Simulation summary

Q: What does GFN1-xTB (tight binding) give for tetragonal Si2GeSn (space group P-4m2) (biaxially strained by -0.5% in the (001) plane)?
A: The E_strained − E_unstrained is 0.383 meV atom⁻¹ and the direction-averaged in-plane stress σip (positive for tension) is -0.433 GPa.

Task: estimate the r2SCAN result for Ni2Cu3 (space group C2/m) (-3% biaxial strain in the (001) plane).
Answer: E_strained − E_unstrained 18.07 meV atom⁻¹ and direction-averaged in-plane stress σip (positive for tension) -8.861 GPa

Task: estimate the PET-OMat-S (machine-learned potential) result for cubic La2Zr2O7 (space group Fd-3m) (uniaxial strain ∥ [111]: +0.5%).
Answer: E_strained − E_unstrained 0.243 meV atom⁻¹ and stress along the uniaxial loading direction (positive for tension) 1.070 GPa

Q: What does PBE give for tetragonal GaBAs2 (space group P-4m2) (ε_biax = +2.4% in the (001) plane, all other strains zero)?
A: The E_strained − E_unstrained is 12.63 meV atom⁻¹ and the direction-averaged in-plane stress σip (positive for tension) is 4.287 GPa.

Q: What does MACE-MPA-0 (machine-learned potential) give for zinc-blende ZnS (space group F-43m) (+2% biaxial strain in the (001) plane, other dimensions held)?
A: The E_strained − E_unstrained is 7.339 meV atom⁻¹ and the direction-averaged in-plane stress σip (positive for tension) is 2.783 GPa.

Q: What does r2SCAN give for α-GeTe (space group R3m) (biaxially strained by -1% in the (0001) plane)?
A: The E_strained − E_unstrained is 1.679 meV atom⁻¹ and the direction-averaged in-plane stress σip (positive for tension) is -0.943 GPa.

Task: estimate the TPSS result for trigonal MgBe2N2 (space group P-3m1) (uniaxial strain ∥ [0001]: +1%).
Answer: E_strained − E_unstrained 0.869 meV atom⁻¹ and stress along the uniaxial loading direction (positive for tension) 3.744 GPa

Task: estimate the rev-vdW-DF2 result for BN (space group Fmm2) (-1.5% biaxial strain in the (010) plane).
Answer: E_strained − E_unstrained 14.04 meV atom⁻¹ and direction-averaged in-plane stress σip (positive for tension) -17.22 GPa

Q: What does PBEsol give for half-Heusler YNiSb (ε = +3% along [001], all other strain components zero)?
A: The E_strained − E_unstrained is 10.77 meV atom⁻¹ and the stress along the uniaxial loading direction (positive for tension) is 5.487 GPa.

Q: What does PBEsol give for NaNO2 (space group Imm2) (+1% biaxial strain in the (010) plane, other dimensions held)?
A: The E_strained − E_unstrained is 0.071 meV atom⁻¹ and the direction-averaged in-plane stress σip (positive for tension) is 0.563 GPa.

Task: estimate the SCAN result for wurtzite GaN (ε_biax = -3% in the (0001) plane, all other strains zero).
Answer: E_strained − E_unstrained 34.26 meV atom⁻¹ and direction-averaged in-plane stress σip (positive for tension) -17.30 GPa

Task: estimate the PBEsol result for rhombohedral BeZnSeTe (space group R3m) (ε_biax = -3% in the (0001) plane, all other strains zero).
Answer: E_strained − E_unstrained 21.98 meV atom⁻¹ and direction-averaged in-plane stress σip (positive for tension) -5.262 GPa

Q: What does LDA give for zinc-blende InP (space group F-43m) (ε_biax = -1.5% in the (001) plane, all other strains zero)?
A: The E_strained − E_unstrained is 5.715 meV atom⁻¹ and the direction-averaged in-plane stress σip (positive for tension) is -2.541 GPa.

Task: estimate the PET-OMat-S (machine-learned potential) result for trigonal CaZn2P2 (space group P-3m1) (uniaxial strain ∥ [0001]: -2%).
Answer: E_strained − E_unstrained 2.739 meV atom⁻¹ and stress along the uniaxial loading direction (positive for tension) -2.204 GPa

Q: What does PBE give for zinc-blende ZnSe (space group F-43m) (biaxially strained by +2% in the (001) plane)?
A: The E_strained − E_unstrained is 4.165 meV atom⁻¹ and the direction-averaged in-plane stress σip (positive for tension) is 1.386 GPa.

Task: estimate the PBE+D3 result for berndtite (SnS2) (space group P-3m1) (biaxially strained by -2% in the (0001) plane).
Answer: E_strained − E_unstrained 8.642 meV atom⁻¹ and direction-averaged in-plane stress σip (positive for tension) -3.066 GPa

Task: estimate the optB88-vdW result for rhombohedral GeSiC2 (space group R3m) (biaxially strained by +3% in the (0001) plane).
Answer: E_strained − E_unstrained 28.68 meV atom⁻¹ and direction-averaged in-plane stress σip (positive for tension) 12.02 GPa

Task: estimate the PET-OMat-S+D3(BJ) (machine-learned potential) result for trigonal In2SSe2 (space group P-3m1) (biaxially strained by -1% in the (0001) plane).
Answer: E_strained − E_unstrained 1.772 meV atom⁻¹ and direction-averaged in-plane stress σip (positive for tension) -1.201 GPa

Task: estimate the LDA result for AlB2N3 (space group I-4m2) (+0.5% biaxial strain in the (100) plane).
Answer: E_strained − E_unstrained 0.779 meV atom⁻¹ and direction-averaged in-plane stress σip (positive for tension) 3.994 GPa

Task: estimate the PBEsol+D3(BJ) result for trigonal Al3NP2 (space group P3m1) (biaxially strained by -0.8% in the (11-20) plane).
Answer: E_strained − E_unstrained 1.427 meV atom⁻¹ and direction-averaged in-plane stress σip (positive for tension) -1.764 GPa

Task: estimate the SevenNet-l3i5 (machine-learned potential) result for D022-TiGa3 (ε_biax = +1% in the (001) plane, all other strains zero).
Answer: E_strained − E_unstrained 2.596 meV atom⁻¹ and direction-averaged in-plane stress σip (positive for tension) 2.541 GPa

Task: estimate the PBE result for rock-salt MgS (space group Fm-3m) (uniaxial strain ∥ [110]: -1.5%).
Answer: E_strained − E_unstrained 1.677 meV atom⁻¹ and stress along the uniaxial loading direction (positive for tension) -2.010 GPa

Q: What does PBE give for wurtzite InN (space group P63mc) (biaxially strained by -1.6% in the (0001) plane)?
A: The E_strained − E_unstrained is 6.238 meV atom⁻¹ and the direction-averaged in-plane stress σip (positive for tension) is -3.918 GPa.

Task: estimate the MACE-MPA-0+D3(BJ) (machine-learned potential) result for Li4TeSeO8 (space group Amm2) (+3% biaxial strain in the (001) plane, other dimensions held).
Answer: E_strained − E_unstrained 7.436 meV atom⁻¹ and direction-averaged in-plane stress σip (positive for tension) 3.153 GPa

Task: estimate the CHGNet 0.3.0 (machine-learned potential) result for delafossite AgInO2 (space group R-3m) (ε_biax = +4.5% in the (0001) plane, all other strains zero).
Answer: E_strained − E_unstrained 31.63 meV atom⁻¹ and direction-averaged in-plane stress σip (positive for tension) 6.517 GPa

Q: What does PET-OMat-S (machine-learned potential) give for CsAu (space group Pm-3m) (-0.5% biaxial strain in the (001) plane)?
A: The E_strained − E_unstrained is 0.140 meV atom⁻¹ and the direction-averaged in-plane stress σip (positive for tension) is -0.109 GPa.

Q: What does LDA give for rhombohedral Sn2Sb2Te5 (space group R3m) (ε_biax = +2% in the (0001) plane, all other strains zero)?
A: The E_strained − E_unstrained is 7.249 meV atom⁻¹ and the direction-averaged in-plane stress σip (positive for tension) is 1.754 GPa.

Task: estimate the SevenNet-0 (machine-learned potential) result for rock-salt TiN (uniaxial strain ∥ [110]: -3.6%).
Answer: E_strained − E_unstrained 12.59 meV atom⁻¹ and stress along the uniaxial loading direction (positive for tension) -12.06 GPa

Task: estimate the PET-OMat-S (machine-learned potential) result for nickeline (NiAs) (biaxially strained by +2% in the (0001) plane).
Answer: E_strained − E_unstrained 6.684 meV atom⁻¹ and direction-averaged in-plane stress σip (positive for tension) 3.466 GPa

Task: estimate the r2SCAN result for zinc-blende SiGe (biaxially strained by -0.8% in the (001) plane).
Answer: E_strained − E_unstrained 1.472 meV atom⁻¹ and direction-averaged in-plane stress σip (positive for tension) -1.361 GPa

Task: estimate the PET-OMat-S (machine-learned potential) result for tetragonal YC2 (space group I4/mmm) (-3% uniaxial strain along [001], other dimensions held).
Answer: E_strained − E_unstrained 19.46 meV atom⁻¹ and stress along the uniaxial loading direction (positive for tension) -16.09 GPa

Q: What does r2SCAN give for monoclinic Ni8GeSi7 (space group Pm) (uniaxial strain ∥ [100]: +3%) (remark: doubtful)?
A: The E_strained − E_unstrained is 5.225 meV atom⁻¹.